{"formula": "Fm-3m NbC(100) on I41md NbP(001)", "xc": "r2SCAN+rVV10", "shortest nearest-neighbor distance across the interface [Å]": 2.28}
{"formula": "Pnnm CuSe2(010) on R-3m RbSmS2(10-14)", "xc": "r2SCAN+rVV10", "shortest nearest-neighbor distance across the interface [Å]": 3.00, "interface dipole Δ [eV]": 0.808}
{"formula": "Fm-3m NiSi2(111) on P21/c LaVO4(001)", "xc": "r2SCAN+rVV10", "shortest nearest-neighbor distance across the interface [Å]": 1.68, "interface dipole Δ [eV]": 0.54}
{"formula": "Pm-3m NiAl(110) on P3121 GeO2(10-11)", "xc": "r2SCAN+rVV10", "shortest nearest-neighbor distance across the interface [Å]": 1.80}
{"formula": "Fm-3m Ag(111) on C2/c CaGa4O7(110)", "xc": "r2SCAN+rVV10", "shortest nearest-neighbor distance across the interface [Å]": 2.35, "interface dipole Δ [eV]": -0.0811}
{"formula": "F-43m SiC(110) on Pn-3m Cu2O(110)", "xc": "r2SCAN+rVV10", "shortest nearest-neighbor distance across the interface [Å]": 1.71}
{"formula": "Fd-3m MgRh2O4(100) on I-4 Cu2ZnGeTe4(001)", "xc": "r2SCAN+rVV10", "shortest nearest-neighbor distance across the interface [Å]": 1.79}
{"formula": "I4/mmm TiAl3(101) on I-42d CuBSe2(110)", "xc": "r2SCAN+rVV10", "shortest nearest-neighbor distance across the interface [Å]": 2.17, "interface dipole Δ [eV]": 0.191}
{"formula": "I41md NbAs(001) on P6/mmm ScB2(10-11)", "xc": "r2SCAN+rVV10", "shortest nearest-neighbor distance across the interface [Å]": 2.15}
{"formula": "P-3m1 Co2AlSi2(11-20) on P63/mmc InGaO3(10-12), coincidence cell 3", "xc": "r2SCAN+rVV10", "shortest nearest-neighbor distance across the interface [Å]": 1.69, "interface dipole Δ [eV]": -0.664}
{"formula": "Pm-3m LaPd3(111) on R-3 CaPtF6(01-12)", "xc": "r2SCAN+rVV10", "shortest nearest-neighbor distance across the interface [Å]": 2.23, "interface dipole Δ [eV]": -1.64}
{"formula": "P63/mmc PtSn(10-11) on C2/c LaNbO4(22-1)", "xc": "r2SCAN+rVV10", "shortest nearest-neighbor distance across the interface [Å]": 2.18, "interface dipole Δ [eV]": 0.75}